According to PET-OMAD-S+D3(BJ) (machine-learned potential), ZnMg2CdSe2Te2 [Cmm2] has a unit cell volume of 443.9 Å³, a number of formula units Z of 2 and a volume per atom of 27.75 Å³. According to SCAN+rVV10, Pb2Tl2KCs [P4mm] has a volume of the unit cell of 229.0 Å³ and a number of formula units Z of 1. According to r2SCANh, Ga31AuAs8P24 [R3m] has a cell volume V (hexagonal axes, 192 atoms) of 3986 Å³. According to SevenNet-l3i5 (machine-learned potential), Ni4Fe [I4/m] has a unit cell volume of 109.3 Å³ and a number of formula units Z of 2.